{"compound": "yttrium gallium selenide YGaSe₂", "space_group": "Pm", "method": "MACE-MPA-0 (machine-learned potential)", "V/N [Å^3/atom]": 23}
{"compound": "tantalum tin oxide Ta₂SnO₆", "space_group": "C2/m", "method": "TM", "remark": "doubtful: it includes the strain energy of another functional's geometry", "E_f [eV per atom]": -2.5}
{"compound": "Sc10Ga3As3", "space_group": "P-62m", "method": "r2SCAN meta-GGA", "electronic DOS at the Fermi energy [per eV per atom]": 0.45}
{"compound": "silver gallium tin sulfide AgGaSnS₄", "space_group": "I-4", "system": "T = 300 K", "method": "r2SCAN+rVV10", "50% thermal conductivity accumulation frequency at 100 nm grain size [cm^-1]": 39, "90% thermal conductivity accumulation frequency at 100 nm grain size [cm^-1]": 86}
{"compound": "2H-molybdenum(IV) selenide", "space_group": "P6₃/mmc", "method": "HSE06 + SOC", "intrinsic Seebeck coefficient at 900 K with DOS scattering [uV/K]": 594}
{"compound": "C₁₂H₁₂AgN₃O₃S", "space_group": "P-1", "method": "r2SCAN+rVV10", "C44 [GPa]": 3.9, "C55 [GPa]": 9.3, "C66 [GPa]": 6.1, "C14 [GPa]": -1.6, "C15 [GPa]": 4.6, "C16 [GPa]": 3.2}
{"compound": "Im-3m W(111) on R-3c Cr2O3(0001)", "method": "r2SCAN+rVV10", "shortest interfacial contact distance [Å]": 1.98, "dipole potential step across the interface [eV]": 0.88}
{"compound": "BeCu₂SiS₄", "space_group": "I-42m", "method": "r2SCAN+D4", "lowest ω_opt(Γ) (< 0 if imaginary) [cm^-1]": 111.2, "average electronic part of the relative permittivity": 6.613, "long-wavelength refractive index n∞ averaged over polarisation directions": 2.571}
{"compound": "ZnGaAlO4", "space_group": "Imma", "system": "V on Ga's site", "method": "the study of a defect (r2SCAN, against HSE06's band edges)", "formation energy of the defect with the Fermi level at mid-gap, under growth conditions that favour it [eV]": 0.07}
{"compound": "Ti2SnO6", "space_group": "P-31m", "method": "r2SCAN meta-GGA", "E_f [eV per atom]": -2.8}
{"compound": "Ac3UO6Cl3", "space_group": "P63/m", "method": "r2SCAN meta-GGA", "nearest-neighbour U–O distance [Å]": 2.10, "nearest-neighbour Ac–O distance [Å]": 2.53, "nearest-neighbour Ac–Cl distance [Å]": 3.15}
{"compound": "CrNi5", "space_group": "P-62m", "system": "(10-10) surface, 7.4 Å film", "method": "HSE06 hybrid DFT", "net magnetization [μB/atom]": 1.3}
{"compound": "intermetallic Mg₂Sn₅", "space_group": "Pmmn", "method": "r2SCAN meta-GGA", "interband contribution to ε2 at 0.5 eV": 135, "interband contribution to ε2 at 0.75 eV": 101, "interband contribution to ε2 at 1 eV": 82, "interband contribution to ε2 at 1.25 eV": 64, "interband contribution to ε2 at 1.5 eV": 50, "interband contribution to ε2 at 2 eV": 27}
{"compound": "C₁₅H₉ClO₂", "space_group": "P-1", "method": "r2SCAN+rVV10", "formation energy relative to the convex hull [meV/atom]": 222, "cohesive energy per atom [eV per atom]": 5.45, "density [g/cc]": 1.53}
{"compound": "Rb₅AuPoO₂", "space_group": "P4/mmm", "method": "r2SCAN shifted to the HSE06 gap + SOC", "calculated absorption threshold measured from the band-gap energy [eV]": 0.47, "direct absorption onset at α = 10 μm⁻¹ [eV]": 3.06, "direct absorption coefficient at 589 nm [per μm]": 0.00, "theoretical maximum power conversion efficiency of a 0.5 μm thick solar cell from direct absorption [%]": 9.4}
{"compound": "Ba3Hf2ZrO9", "space_group": "P-3m1", "method": "r2SCAN meta-GGA", "K0 [GPa]": 169}